Computed values

| formula | space group | method | result |
|---|---|---|---|
| Ge2Si | P-3m1 | r²SCAN | unit cell volume 130.8 Å³; number of atoms in the cell 6; volume per atom 21.80 Å³ |
| Rb2Ge2Cl3I3 | Pmmm | rev-vdW-DF2 | unit cell volume 358.9 Å³; number of formula units Z 1; volume per atom 35.89 Å³ |
| NaCrO2 | C2/m | PBEsol | unit cell volume (Z = 2) 79.96 Å³ |
| Ba2SnMo2N4 | P-1 | r²SCAN | unit cell volume 1518 Å³; number of formula units Z 8 |
| CdAu5Ag2 | Immm | MACE-MPA-0 (machine-learned potential) | unit cell volume (Z = 2) 292.8 Å³; volume per atom 18.30 Å³ |
| pyrite-type IrSe2 | - | HSE06 | unit cell volume (12 atoms) 216.6 Å³ |
| Li3As | Fm-3m | PBE | unit cell volume (16 atoms) 233.1 Å³; volume per atom 14.57 Å³ |
| cubic CsCdCl3 | Pm-3m | HSE06 | unit cell volume 147.8 Å³; number of formula units Z 1; volume per atom 29.56 Å³ |